Computed values

compound & space group & theory & result \\
\hline
Cd2SnCuSe4 & Imm2 & rev-vdW-DF2 & volume of the unit cell (16 atoms) 384.3 Å³ \\
CsCuS6 & P-1 & DFT-LDA & unit-cell volume (Z = 4) 730.9 Å³; volume per atom 22.84 Å³ \\
Heusler ScNi$_{2}$In & - & GGA-PBEsol & unit cell volume (Z = 4) 236.8 Å³ \\
SnSiO$_{4}$ & Cmmm & DFT-LDA & unit-cell volume 116.3 Å³; number of formula units Z 2; volume per atom 9.689 Å³ \\